Q: What does r2SCAN+U give for CaFe2Si4O12 [C2]?
A: The unit cell volume (38 atoms) is 431.3 Å³.

Task: estimate the r2SCAN+rVV10 result for thallium magnesium fluoride [P63/mmc].
Answer: unit-cell volume (30 atoms) 412.8 Å³